r2SCAN meta-GGA gives CrOs intermetallic (space group Pm$\bar{3}$m) a total spin moment per formula unit of 2.0 μB. DFT (PBE) gives uranium iridium sulfide (UIrS$_3$) (space group Pnma) a total spin moment per formula unit of 2.13 μB. DFT (PBE) predicts that Ni$_8$CN (space group P4/mmm) (remark: another spin order may be lower) has a total spin moment per formula unit of 1.64 μB. PBEsol+SOC gives FeCa$_2$O$_2$F$_2$ (space group I4/mmm) (remark: another spin order may be lower) a total spin moment per formula unit of 3.18 μB. HSEsol predicts that cadmium zinc selenide (Cd$_2$ZnSe$_3$) (space group Imm2) has a total spin moment per formula unit of 0.00 μB. r2SCAN+rVV10 predicts that C$_{12}$H$_{16}$FeN$_2$O$_8$ (space group P$\bar{1}$) has a total spin moment per formula unit of 4.00 μB. r2SCAN meta-GGA gives germanium(IV) oxide (space group I$\bar{4}$3m) a total spin moment per formula unit of 0.00 μB. DFT (PBEsol) predicts that strontium cobalt palladium oxide (SrCoPdO$_6$) (space group P312) (remark: another spin order may be lower) has a total spin moment per formula unit of 2.95 μB. r2SCAN+rVV10 predicts that strontium indium iodide (SrInI$_3$) (space group Cmcm) has a total spin moment per formula unit of 0.00 μB. r2SCAN meta-GGA predicts that Fe2Co3NiCuTe (space group R-3m) (remark: the magnetic order is undecided) has a total spin moment per formula unit of 11.53 μB. HSE06 hybrid DFT gives disodium dimolybdate (space group Cmce) a total spin moment per formula unit of 0.00 μB. LAK predicts that TiTaO4 (space group I41md) (remark: other calculations of this phase find no net moment) has a total spin moment per formula unit of 1.00 μB. r2SCAN meta-GGA predicts that chromium nickel telluride (Cr$_5$NiTe$_8$) (space group P2/m) (remark: another spin order may be lower) has a total spin moment per formula unit of 16.37 μB. HSE06 hybrid DFT gives Co3Ni (space group P63/mmc) (remark: doubtful: the cells may be in different spin or electronic states, so their differences needn't come from the stated change) a total spin moment per formula unit of 6.17 μB. r2SCAN meta-GGA gives NiPd$_2$Cu$_3$ intermetallic (space group P$\bar{1}$) a total spin moment per formula unit of 0.00 μB. DFT (PBE) predicts that L12 Ni$_3$Mn (space group Pm$\bar{3}$m) has a total spin moment per formula unit of 4.71 μB.